LaAgAu4Ga2 (space group R-3m) | r2SCAN meta-GGA | R at λ = 450 nm: 60 % | R at λ = 550 nm: 63 % | R at λ = 633 nm: 68 % | R at λ = 650 nm: 69 %